Calculated properties

| Compound | Symmetry | Functional | net magnetic moment μ [μB/atom] |
|---|---|---|---|
| K2OsO2(OH)4 | I4/m | r²SCAN+rVV10 | 0.00 |
| Na3SrNiGe | #129 | r2SCAN | 0.00 |